Calculated properties

formula; space group; case; theory; remark; minimum nearest-neighbour distance [angstrom]
Cs₂Hg₂SnTe₄; C2/m, #12; -; hybrid DFT (HSE06); -; 2.760
scheelite-type AsO₄Pr; -; (001)-oriented surface, 5.7 Å slab; DFT (PBEsol); doubtful; 1.691
Ag2CdSiSeTe3; Cm; -; hybrid DFT (HSE06); -; 2.300